Simulation summary

RPA@r2SCAN run on Pd2PtAl (P4/mmm) finished: mixing enthalpy with respect to Pm-3m Pt3Al and Pm-3m Pd3Al = -12.40 meV/atom